DFT results

alpha-ferric oxide | r2SCAN+U+rVV10 | unit cell volume (hexagonal axes) 302.1 Å³ | number of formula units Z 6
rhombohedral MgY<sub>2</sub>Te<sub>4</sub> (R-3m, rhombohedral) | r2SCAN+rVV10+SOC | unit cell volume (hexagonal axes) 674.3 Å³ | number of atoms in the cell 21
Ba2CuOsO6 (I4/mmm) | DFT-r2SCAN | unit cell volume (20 atoms) 266.6 Å³ | volume per atom 13.33 Å³
orthorhombic Hf<sub>2</sub>ZrCr<sub>2</sub>Si<sub>3</sub> (Cmcm, orthorhombic) | DFT-PBE | unit cell volume (32 atoms) 512.6 Å³
Ca2Ni4GaAs3 (P-4m2) | DFT-r2SCAN | unit cell volume 159.6 Å³ | number of formula units Z 1
rock-salt rubidium chloride (Fm-3m, cubic) | DFT (LDA) | unit cell volume 259.0 Å³ | number of atoms in the cell 8
tetragonal CsKO (P4/nmm, tetragonal) | r2SCAN+rVV10 | unit cell volume 141.5 Å³ | number of atoms in the cell 6 | volume per atom 23.58 Å³
triclinic BeCu<sub>2</sub>SnSeS<sub>3</sub> (P1, triclinic) | DFT-HSE06 | unit cell volume 154.6 Å³ | number of formula units Z 1
tetragonal PdNiSi (P4/nmm, tetragonal) | vdW-DF2 | unit cell volume (Z = 2) 83.93 Å³ | volume per atom 13.99 Å³
monoclinic In<sub>2</sub>CuSn (Pm, monoclinic) | rev-vdW-DF2 | unit cell volume 93.56 Å³ | number of atoms in the cell 4
YSc2InN4 (P4/mmm) | DFT (LDA) | unit cell volume 96.99 Å³ | number of atoms in the cell 8 | volume per atom 12.12 Å³
Li2EuSb2 (P4/nmm) | DFT-PBE | unit cell volume 240.4 Å³ | number of atoms in the cell 10 | volume per atom 24.04 Å³